Computed values

CaScBi [P4/nmm] was studied in r2SCAN+rVV10, where its net moment m per formula unit equals 0.00 μB. Within SCAN, SrCaFeNbO6 [F-43m] (remark: other calculations of this phase find no net moment) is found to have a net moment m per formula unit of 1.0 μB. AgPb7Sn8Te16 [P1] was studied in HSEsol, where its net moment m per formula unit equals 0.00 μB. Within r2SCAN+rVV10, K2Pt2V2OS7 [Pmn2_1] is found to have a net moment m per formula unit of 0.00 μB.